Calculated properties

Eu2CuBe3Ge4 (space group P-4m2)
functional: PBE
crystal density: 6.76 g/cm3
decomposition energy ΔEd (compound minus competing phases): 28 meV/atom
cohesive energy of the solid: 3.71 eV per atom
density of states at the Fermi level: 0.27 per eV per atom

CaH2 (space group P63/mmc)
functional: HSE06+D3
crystal density: 1.90 g/cm3
decomposition energy ΔEd (compound minus competing phases): 277 meV/atom
measured: CaH2 (orthorhombic, Pnma): density = 1.9 g/cm³ (calculated from unit cell)

B2 MgTl (space group Pm-3m)
functional: r²SCAN
crystal density: 7.93 g/cm3
decomposition energy ΔEd (compound minus competing phases): 12 meV/atom
cohesive energy of the solid: 1.93 eV per atom
density of states at the Fermi level: 0.34 per eV per atom

RbNbTe2 (space group P6_3/mmc)
functional: PBE
crystal density: 6.01 g/cm3
decomposition energy ΔEd (compound minus competing phases): 57 meV/atom
cohesive energy of the solid: 3.76 eV per atom

Mo2Sn9S4 (space group P-3m1)
functional: r2SCAN+rVV10
crystal density: 6.56 g/cm3
cohesive energy of the solid: 3.95 eV per atom
density of states at the Fermi level: 0.338 per eV per atom

YHf3N4 (space group P-3m1)
functional: r²SCAN
crystal density: 11.55 g/cm3
decomposition energy ΔEd (compound minus competing phases): 52 meV/atom
cohesive energy of the solid: 7.19 eV per atom
density of states at the Fermi level: 0.30 per eV per atom

FeCrBr4 (space group P2_12_12)
functional: r2SCAN+U+rVV10
crystal density: 4.62 g/cm3

K2ZrO3 (space group Cmcm)
functional: r²SCAN
crystal density: 3.35 g/cm3
decomposition energy ΔEd (compound minus competing phases): 11 meV/atom
cohesive energy of the solid: 5.33 eV per atom
measured: K2ZrO3 (Pnma): density = 3.3 g/cm³ (single crystal, X-ray density, X-ray diffraction)

BaFe2O4 (space group Ama2)
functional: PBE
crystal density: 4.57 g/cm3
decomposition energy ΔEd (compound minus competing phases): 2 meV/atom
cohesive energy of the solid: 5.32 eV per atom
measured: BaFe2O4 (hexagonal, P63/mmc): density = 4.78 g/cm³ (298 K, X-ray)

Rb2AuBr (space group P4/mmm)
functional: r²SCAN
crystal density: 5.32 g/cm3
cohesive energy of the solid: 2.69 eV per atom

TmAlO3 (space group P6_3/mmc)
functional: r²SCAN
crystal density: 7.16 g/cm3

ThCoB (space group P4/nmm)
functional: r²SCAN
crystal density: 10.23 g/cm3
decomposition energy ΔEd (compound minus competing phases): 25 meV/atom
cohesive energy of the solid: 6.00 eV per atom
density of states at the Fermi level: 0.46 per eV per atom

Cr(IO3)3 (space group P6_3)
functional: r2SCAN+rVV10
crystal density: 5.21 g/cm3
decomposition energy ΔEd (compound minus competing phases): -24 meV/atom
cohesive energy of the solid: 3.36 eV per atom

Mn5Co8Al3 (space group C2/m)
functional: r²SCAN
crystal density: 7.37 g/cm3
cohesive energy of the solid: 4.34 eV per atom
density of states at the Fermi level: 0.38 per eV per atom

LaB6 (space group Pm-3m), under uniaxial strain of +3% in the [001] direction
functional: PBEsol
crystal density: 4.675 g/cm3
average nearest-neighbor distance: 1.863 Å
shortest center-to-vertex distance in the La coordination polyhedron: 3.039 Å
distance from lanthanum to the furthest atom in its first coordination sphere: 3.075 Å
mean transverse normal strain: -0.128 %
measured: unstrained LaB6 (cubic, Pm-3m): density = 4.76 g/cm³ (298 K)

Ac2FeAlO6 (space group Cmmm)
functional: r2SCAN+U
crystal density: 8.70 g/cm3
decomposition energy ΔEd (compound minus competing phases): 10 meV/atom